According to r²SCAN, Hf2SiP3 (space group #115) has an energy above hull (E_hull) of 85 meV/atom, an atomization energy per atom of 5.52 eV atom⁻¹, a density of states at the Fermi level of 0.25 per eV per atom, a bare electronic specific heat coefficient γ of 3.48 mJ/(mol K²), a mass density of 8.07 g/cc and a formation enthalpy with spin-orbit coupling of -0.931 eV atom⁻¹. At the r²SCAN level, monoclinic CoGe (space group C2/m) shows a vibrational entropy at 50 K of 3.8 J/(mol K), a vibrational entropy at 100 K of 16.4 J/(mol K), a vibrational entropy at 200 K of 41.0 J/(mol K), a vibrational entropy at 298 K of 58.6 J/(mol K), a vibrational entropy at 600 K of 92.0 J/(mol K) and a vibrational entropy at 1000 K of 117.0 J/(mol K). According to r²SCAN+U, Sr2CoTiO6 (space group #123) has an energy above hull (E_hull) of 48 meV/atom, a density of states at the Fermi level of 0.07 per eV per atom, a bare electronic specific heat coefficient γ of 1.7 mJ/(mol K²) and a mass density of 5.40 g/cc. At the r²SCAN level, Sc3ZnN (space group #74) shows an energy above hull (E_hull) of 0.0 meV/atom, an atomization energy per atom of 4.78 eV atom⁻¹, a density of states at the Fermi level of 0.11 per eV per atom, a bare electronic specific heat coefficient γ of 1.30 mJ/(mol K²) and a mass density of 4.25 g/cc. At the r²SCAN level, La4CuGa3 (space group P4/mmm) shows an energy above hull (E_hull) of 80 meV/atom, an atomization energy per atom of 4.00 eV atom⁻¹, a density of states at the Fermi level of 0.68 per eV per atom, a bare electronic specific heat coefficient γ of 12.80 mJ/(mol K²) and a mass density of 6.56 g/cc. According to r²SCAN+rVV10, indium sesquiselenide (In2Se3) (space group #167) has a vibrational entropy at 50 K of 31.0 J/(mol K), a vibrational entropy at 100 K of 82.0 J/(mol K), a vibrational entropy at 200 K of 155.0 J/(mol K), a vibrational entropy at 298 K of 202.5 J/(mol K), a vibrational entropy at 600 K of 288.0 J/(mol K) and a vibrational entropy at 1000 K of 351.0 J/(mol K). In experiments on In2Se3 (hexagonal), the standard entropy is 195 J/(mol K). At the r²SCAN level, ZrWAl6 (space group #123) shows an energy above hull (E_hull) of 30 meV/atom, an atomization energy per atom of 4.73 eV atom⁻¹, a density of states at the Fermi level of 0.31 per eV per atom, a bare electronic specific heat coefficient γ of 5.92 mJ/(mol K²), a mass density of 5.67 g/cc and a formation enthalpy with spin-orbit coupling of -0.324 eV atom⁻¹. According to r²SCAN, U2NpZrN4 (space group #10) has an energy above hull (E_hull) of 8 meV/atom, an atomization energy per atom of 6.68 eV atom⁻¹, a density of states at the Fermi level of 0.57 per eV per atom, a bare electronic specific heat coefficient γ of 10.72 mJ/(mol K²), a mass density of 12.68 g/cc and a formation enthalpy with spin-orbit coupling of -1.682 eV atom⁻¹. At the r²SCAN level, La2RhIr3Sb4 (space group #115) shows an energy above hull (E_hull) of 6 meV/atom, an atomization energy per atom of 5.30 eV atom⁻¹, a density of states at the Fermi level of 0.56 per eV per atom, a bare electronic specific heat coefficient γ of 13.2 mJ/(mol K²), a mass density of 10.94 g/cc and a formation enthalpy with spin-orbit coupling of -0.803 eV atom⁻¹. At the r²SCAN level, NbRhPdAu (space group I-4m2) shows an energy above hull (E_hull) of 30 meV/atom, an atomization energy per atom of 5.23 eV atom⁻¹, a density of states at the Fermi level of 0.42 per eV per atom, a bare electronic specific heat coefficient γ of 3.92 mJ/(mol K²), a mass density of 13.26 g/cc and a formation enthalpy with spin-orbit coupling of -0.400 eV atom⁻¹. According to r²SCAN, Ru4InSn6 (space group #121) has an energy above hull (E_hull) of 66 meV/atom, an atomization energy per atom of 4.39 eV atom⁻¹, a density of states at the Fermi level of 0.56 per eV per atom, a bare electronic specific heat coefficient γ of 14.4 mJ/(mol K²), a mass density of 8.91 g/cc and a formation enthalpy with spin-orbit coupling of -0.096 eV atom⁻¹. At the r²SCAN+rVV10 level, zinc-blende mercury(II) telluride (HgTe) shows a constant-volume heat capacity (Cv, 50 K) of 30.8 J/(mol K), a constant-volume heat capacity (Cv, 100 K) of 43.0 J/(mol K), a constant-volume heat capacity (Cv, 200 K) of 48.0 J/(mol K), a constant-volume heat capacity (Cv, 298 K) of 49.0 J/(mol K), a constant-volume heat capacity (Cv, 600 K) of 49.6 J/(mol K) and a constant-volume heat capacity (Cv, 1000 K) of 49.8 J/(mol K). In experiments on it, the heat capacity is 53.8 J/(mol K) (300 K). At the r²SCAN+rVV10 level, Rb5ZnO2Te (space group #123) shows an energy above hull (E_hull) of 14 meV/atom, an atomization energy per atom of 2.77 eV atom⁻¹, a density of states at the Fermi level of 0.10 per eV per atom, a bare electronic specific heat coefficient γ of 2.07 mJ/(mol K²), a mass density of 3.62 g/cc and a formation enthalpy with spin-orbit coupling of -1.210 eV atom⁻¹. At the r²SCAN level, LaRuZn (space group #189) shows an energy above hull (E_hull) of 92 meV/atom, an atomization energy per atom of 4.15 eV atom⁻¹, a density of states at the Fermi level of 0.62 per eV per atom, a bare electronic specific heat coefficient γ of 4.41 mJ/(mol K²) and a mass density of 8.45 g/cc. At the PBEsol+DMFT level, La4RhCu3 (space group #25) shows a Sommerfeld parameter γ of 15.696 mJ/(mol K²). At the PBEsol+DMFT level, TaNb2Ge2 (space group #127) shows a Sommerfeld parameter γ of 7.315 mJ/(mol K²).